Computed values

MgAg2SnS4 (P-42m, no. 111), Cd(Ag) defect, 1 in 8 by SevenNet-l3i5+D3(BJ) (machine-learned potential) => ΔE_sub -0.8 eV
RhZn7 (Fm-3m), Pt substituting for Rh, 1 in 4 by OFR2 (remark: doubtful: it includes the strain energy of another functional's geometry) => ΔE_sub -0.1 eV
kesterite Cu2ZnSnSe4, Hf(Cu) defect (site 1 of 2), 1 in 10 by PET-MAD-S 1.6 (machine-learned potential) => ΔE_sub -0.1 eV
Sr2RhPtN (P4/mmm, no. 123), O(N) defect, 1 in 6 by MACE-MPA-0 (machine-learned potential) => ΔE_sub -2.6 eV
V3B2 (P4/mbm, no. 127), La(V) defect (12-fold site), 1 in 18 by DFT-r2SCAN (remark: doubtful: it includes the strain energy of another functional's geometry) => ΔE_sub 6.6 eV
Hf3Ti2C5 (C2/m, no. 12), Ta(Ti) defect, 1 in 6 by optB86b-vdW (remark: doubtful: it includes the strain energy of another functional's geometry) => ΔE_sub -0.2 eV
Sr2InSbO6 (C2/m, no. 12), P(O) defect (3-fold site), 1 in 18 by DFT-HSE06 (remark: doubtful: it includes the strain energy of another functional's geometry) => ΔE_sub 6.4 eV
Rb3KAu2Sb2 (Pm), Cs substituting for Rb (site 1 of 3), 1 in 12 by optB88-vdW (remark: doubtful: it includes the strain energy of another functional's geometry) => ΔE_sub -0.1 eV
La2ZnN2 (I4/mmm, no. 139), Ga(Zn) defect, 1 in 5 by DFT-HSE06 => ΔE_sub -0.6 eV
CaCuO2 (P4/mmm), Ga substituting for Cu, 1 in 8 by DFT (LDA) (remark: doubtful: it includes the strain energy of another functional's geometry) => ΔE_sub -1.9 eV
Ta3Al (Pm-3n, no. 223), Nb(Ta) defect, 1 in 24 by DFT-r2SCAN => ΔE_sub -0.1 eV
K2PdF4 (P4/mmm), Cl substituting for F, 1 in 16 by DFT-HSE06 => ΔE_sub 1.6 eV